DFT results

monoclinic HfO2 (P21/c, No. 14), Mg_Hf–Sc_Hf center by DFT (r2SCAN) (remark: the host may rearrange around Mg_Hf–Sc_Hf(+2); the host may rearrange around Mg_Hf–Sc_Hf(+1)) → transition level ε(1+/2+) measured from the VBM -0.19 eV
monoclinic Bi2CuSbO6 (P21/c, No. 14), point defect V_Bi by hybrid DFT (HSE06) → transition level ε(3-/2-) measured from the VBM 1.92 eV, transition level ε(3-/2-) measured down from the CBM 0.96 eV
monoclinic C7H6Cl2N4 (P21/c, No. 14), point defect Se_Cl, site 4e at 0.39 0.1 0.78 by r2SCAN+rVV10 with HSE06 band edges → transition level ε(0/1+) measured from the VBM 0.69 eV, transition level ε(0/1+) measured down from the CBM 2.96 eV, transition level ε(1-/0) measured from the VBM 2.35 eV, transition level ε(1-/0) measured down from the CBM 1.29 eV
orthorhombic Tm3B5O12 (Pmna, No. 53), point defect Be_B, site 8i at 0.2 0.47 0.15 by r2SCAN with HSE06 band edges (remark: further charges may be stable; 4f levels left out) → transition level ε(1-/0) measured from the VBM 1.50 eV, transition level ε(1-/0) measured down from the CBM 5.67 eV
tetragonal AgInGeTe4 (I-4, No. 82), point defect Sn_In by hybrid DFT (HSE06) → transition level ε(0/1+) measured from the VBM 0.92 eV, transition level ε(0/1+) measured down from the CBM 0.42 eV, transition level ε(1-/0) measured from the VBM 0.96 eV, transition level ε(1-/0) measured down from the CBM 0.39 eV
tetragonal InAsS4 (I-4, No. 82), point defect H_i by DD-RSH-CAM → transition level ε(1-/1+) measured from the VBM 2.16 eV, transition level ε(1-/1+) measured down from the CBM 1.41 eV
orthorhombic WO2Cl2 (Pmc21, No. 26), point defect Cl_i by r2SCAN+rVV10 with HSE06 band edges (remark: further charges may be stable) → transition level ε(0/1+) measured from the VBM 2.04 eV, transition level ε(0/1+) measured down from the CBM 1.15 eV, transition level ε(1-/0) measured from the VBM 2.89 eV, transition level ε(1-/0) measured down from the CBM 0.31 eV
trigonal CsTa3O6(SeO3)2 (P-3m1, No. 164), point defect N_O, site 6i at 0.49 0.51 0.82 by hybrid DFT (HSE06) (remark: further charges may be stable) → transition level ε(1-/3+) measured from the VBM 1.94 eV, transition level ε(1-/3+) measured down from the CBM 2.21 eV
triclinic C14H11LiO4 (P-1, No. 2), point defect Cl_O, site 2i at 0.34 0.28 0.1 by r2SCAN+rVV10 with HSE06 band edges → transition level ε(0/1+) measured from the VBM 2.69 eV, transition level ε(0/1+) measured down from the CBM 1.75 eV, transition level ε(1-/0) measured from the VBM 4.32 eV, transition level ε(1-/0) measured down from the CBM 0.12 eV
monoclinic RbTi2Br9 (P2/c, No. 13), point defect Ba_Rb by r2SCAN+rVV10 with HSE06 band edges → transition level ε(0/1+) measured from the VBM 1.89 eV, transition level ε(0/1+) measured down from the CBM 0.80 eV
Ca3Ga2N4 (C2/c), Ga on N's site, site 8f at 0.12 0.33 0.02 by hybrid DFT (HSE06) (remark: further charges may be stable) → transition level ε(2-/1-) measured from the VBM 2.64 eV, transition level ε(2-/1-) measured down from the CBM 0.54 eV
orthorhombic GaAlN2 (Pmc21, No. 26), point defect Fe_Ga by r2SCAN with HSE06 band edges → transition level ε(1+/2+) measured from the VBM 0.24 eV, transition level ε(1+/2+) measured down from the CBM 4.14 eV, transition level ε(0/1+) measured from the VBM 0.80 eV, transition level ε(0/1+) measured down from the CBM 3.58 eV, transition level ε(1-/0) measured from the VBM 3.48 eV, transition level ε(1-/0) measured down from the CBM 0.89 eV
baddeleyite (ZrO2), point defect Ti_Zr by DFT (r2SCAN) → transition level ε(0/1+) measured from the VBM -0.24 eV, transition level ε(1-/0) measured from the VBM 3.35 eV, transition level ε(2-/1-) measured from the VBM 4.25 eV
bixbyite In2O3 (Ia-3, No. 206), C_O–Hf_In center by PBE0 (remark: C_O–Hf_In(+7) may not be converged; the host may rearrange around C_O–Hf_In(+5); C_O–Hf_In(+5) may not be converged) → transition level ε(5+/7+) measured from the VBM 1.38 eV
orthorhombic Ag2BiSbSe4 (Imma, No. 74), point defect N_Se, site 8h at 0 0.0 0.25 by r2SCAN with HSE06 band edges → transition level ε(1-/0) measured from the VBM 0.00 eV, transition level ε(1-/0) measured down from the CBM 0.66 eV
monoclinic Rb2SbB3O8 (P21/c, No. 14), point defect Be_B, site 4e at 0.1 0.17 0.71 by r2SCAN with HSE06 band edges → transition level ε(0/1+) measured from the VBM 0.33 eV, transition level ε(0/1+) measured down from the CBM 5.35 eV, transition level ε(1-/0) measured from the VBM 1.65 eV, transition level ε(1-/0) measured down from the CBM 4.02 eV
monoclinic As2Se2S (C2/m, No. 12), point defect F_S by DD-RSH-CAM → transition level ε(1-/1+) measured from the VBM 0.73 eV, transition level ε(1-/1+) measured down from the CBM 0.30 eV
4H-SiC, vanadium on the silicon site by DFT (r2SCAN) → transition level ε(0/1+) measured from the VBM 0.99 eV, transition level ε(1-/0) measured from the VBM 1.76 eV
monoclinic BiS2 (C2/m, No. 12), point defect Br_S, site 4i at 0.16 0 0.84 by hybrid DFT (HSE06) → transition level ε(1-/1+) measured from the VBM 1.30 eV, transition level ε(1-/1+) measured down from the CBM 0.40 eV
hexagonal AcCl3 (P63/m, No. 176), point defect Hf_Ac by hybrid DFT (HSE06) (remark: further charges may be stable) → transition level ε(0/1+) measured from the VBM 3.90 eV, transition level ε(0/1+) measured down from the CBM 2.47 eV, transition level ε(1-/0) measured from the VBM 5.41 eV, transition level ε(1-/0) measured down from the CBM 0.96 eV, transition level ε(2-/1-) measured from the VBM 6.14 eV, transition level ε(2-/1-) measured down from the CBM 0.23 eV
kyanite-type Al2GeO5 (P-1), Co on Al's site, site 2i at 0.04 0.32 0.3 by hybrid DFT (HSE06) → transition level ε(0/1+) measured from the VBM 0.82 eV, transition level ε(0/1+) measured down from the CBM 5.22 eV, transition level ε(1-/0) measured from the VBM 3.20 eV, transition level ε(1-/0) measured down from the CBM 2.84 eV
tetragonal TbPO4 (I41/amd, No. 141), point defect N_O by r2SCAN with HSE06 band edges (remark: 4f levels left out) → transition level ε(0/1+) measured from the VBM 1.44 eV, transition level ε(0/1+) measured down from the CBM 6.44 eV, transition level ε(1-/0) measured from the VBM 2.86 eV, transition level ε(1-/0) measured down from the CBM 5.02 eV
monoclinic BaGa2Ge2O8 (P21/c, No. 14), point defect K_Ba by r2SCAN with HSE06 band edges (remark: further charges may be stable) → transition level ε(1-/0) measured from the VBM 1.61 eV, transition level ε(1-/0) measured down from the CBM 3.71 eV
rhombohedral Cd4Te3Se (R3m, No. 160), point defect V_Cd, site 3a at 0 0 0.49 by r2SCAN+rVV10 with HSE06 band edges → transition level ε(1-/0) measured from the VBM 0.31 eV, transition level ε(1-/0) measured down from the CBM 0.88 eV, transition level ε(2-/1-) measured from the VBM 0.47 eV, transition level ε(2-/1-) measured down from the CBM 0.72 eV